Computed values

| Crystal | Symmetry | Case | Method | Remark | Result |
|---|---|---|---|---|---|
| Mn₂VO₅H | Pnma, orthorhombic | - | r2SCAN+U | - | electrons per atom (filled shells, H 1s) 0.3; band centre from the valence band top (filled shells, H 1s) -7.75 eV |
| PtCo₄Zr | F4̄3m, cubic | - | DFT-r2SCAN | - | states at the Fermi level 1.17 per eV per atom |
| Hf₄BN | Cmmm, orthorhombic | - | DFT-PBEsol | - | lowest optical phonon at the zone centre (negative if imaginary) 35.24 cm⁻¹; electron-phonon coupling constant λ 0.438; electrons' mean free path at 300 K 3.991 nm |
| Ba₄SiAs₄ | P4̄3n, cubic | 600 K | r2SCAN+rVV10 | - | median free path (heat carriers) 35 nm; median speed (heat carriers) 1.9 km/s; median lifetime (heat carriers) 14 ps |
| Ni₂Sc₅Te | I4/mcm, tetragonal | - | DFT-r2SCAN | - | magnetic moment 0.00 μB/atom |
| TiCrAgS₄ | P2/m, monoclinic | - | DFT-r2SCAN | - | field gradient Vzz (Ag) -3.29 ×10²¹ V/m²; field gradient's asymmetry (Ag) 0.49; field gradient Vzz (Cr) 1.08 ×10²¹ V/m²; field gradient's asymmetry (Cr) 0.58; quadrupole coupling size (Cr) 3.92 MHz; highest NQR line (Cr) 2.06 MHz |
| Bi₈Pd₃La₄ | P4̄m2, tetragonal | - | r2SCAN+rVV10 | - | mean interband ε2 from 800 to 2500 nm 32 |
| Be₅Ti₄Si₃ | Pmn2₁, orthorhombic | - | DFT-r2SCAN | - | shear modulus 113 GPa; Young's modulus 270 GPa |
| BiSrS₂F | P4/nmm, tetragonal | - | r2SCAN + spin-orbit coupling | The undoped crystal's own electrons and holes change the coefficient by 10 μV/K or more up to 10¹⁸ per cm³ at 600 K and up to 10¹⁹ at 900 K, and the second set's often at heavier doping and lower temperature too. Those values, of which some even have their sign reversed, hang on the gap, and on giving electrons and holes the same relaxation time. r2SCAN usually makes a gap too narrow. HSE06 gives these bands a gap of 0.70 eV | undoped Seebeck coefficient with scattering by density of states (300 K) -427 μV/K; undoped Seebeck coefficient with scattering by density of states (600 K) -252 μV/K; undoped Seebeck coefficient with scattering by density of states (900 K) -199 μV/K |
| PbGe8Si3 | P3m1 | - | DFT-PBEsol | - | lowest optical phonon at the zone centre (negative if imaginary) 29.01 cm⁻¹ |
| luzonite Ga₀.₇₅Al₀.₂₅As | - | - | DFT-r2SCAN | - | mean linear thermal expansion (1000 K) 6.8 ppm/K; mean linear thermal expansion (1300 K) 6.8 ppm/K |
| PbTiAs2O8 | C2/m | +3% biaxial strain in the (010) plane | DFT-PBEsol | - | electron effective mass 1.13 m_e |